Computed values

compound	space group	theory	result
Ag4 Ca1 Hg2 Sr5	C2/m, #12	PET-OMat-S (machine-learned potential)	unit cell volume 730.6 Å³; number of atoms in the cell 24
Np1 Rh2 Si2	I4/mmm, #139	DFT (PBEsol)	unit cell volume (Z = 2) 159.2 Å³; volume per atom 15.92 Å³
Ge1 Mo1 Si3 W1	P4mm, #99	DFT (PBE)	unit cell volume 84.51 Å³; number of formula units Z 1
Zn3ScGaO6	R3m	DFT (r2SCAN)	conventional cell volume (hexagonal axes, 33 atoms) 378.8 Å³
Cu	I4/mmm, #139	DFT (PBE)	unit cell volume (2 atoms) 24.11 Å³
Hf1 S1 Si1	Pnma, #62	DFT (r2SCAN)	cell volume (12 atoms) 206.5 Å³
Al1 Mo1 Rh1	I4mm, #107	hybrid DFT (HSE06)	cell volume (6 atoms) 83.99 Å³
Nb1 Te4	P4/mcc, #124	DFT (PBEsol)	cell volume 285.7 Å³; number of formula units Z 2
Mg1 O5 V2	Cmcm, #63	r2SCAN+U	volume of the unit cell 404.2 Å³; number of atoms in the cell 32
Bi1 Ca2 Na1 O12 Ti4	Pm, #6	r2SCANh	unit cell volume 230.0 Å³; number of atoms in the cell 20
Bi1 Th1	Pm-3m, #221	DFT (PBEsol)	cell volume 58.70 Å³; number of atoms in the cell 2; volume per atom 29.35 Å³
As1 B4 N2 P1	Pm, #6	DFT (PBEsol)	unit cell volume (Z = 1) 71.68 Å³
CoPd2Te2	Ibam	DFT (r2SCAN)	cell volume (Z = 4) 367.0 Å³
Al2 Hf1 N4 Zn1	Pm, #6	DFT (r2SCAN)	conventional cell volume 95.01 Å³; number of formula units Z 1
B2 O1 Pb1 S5 Zr1	P1, #1	DFT (PBEsol)	unit cell volume (10 atoms) 197.9 Å³; volume per atom 19.79 Å³
Ru2 Si1	I4/mmm, #139	DFT (r2SCAN)	cell volume (Z = 2) 77.04 Å³
Cs1 O1 Rb1	F-43m, #216	DFT (PBE)	cell volume V 354.2 Å³; number of atoms in the cell 12
Au2 Ru1 Se3	Pm, #6	r2SCAN+rVV10	volume of the conventional unit cell (78 atoms) 1632 Å³
Ir1 P1 S1	Pmn21, #31	PET-MAD-S 1.6+D3(BJ) (machine-learned potential)	unit cell volume 93.18 Å³; number of atoms in the cell 6
Cu2ScAlO4	P-3m1	SevenNet-0 (machine-learned potential)	unit cell volume (Z = 1) 92.76 Å³; volume per atom 11.60 Å³
C1 In2 Pt10 Se1	Pmmm, #47	SevenNet-l3i5 (machine-learned potential)	unit cell volume 226.5 Å³; number of atoms in the cell 14
Cs1 F1 Nb4 O5	P4/mmm, #123	DFT (r2SCAN)	cell volume V 152.2 Å³; number of atoms in the cell 11
BaCdSnO4	Pmc21	MACE-MPA-0 (machine-learned potential)	unit cell volume 224.9 Å³; number of formula units Z 2
Ge5 Sn1	P3m1, #156	DFT (PBE)	unit cell volume (6 atoms) 155.7 Å³; volume per atom 25.96 Å³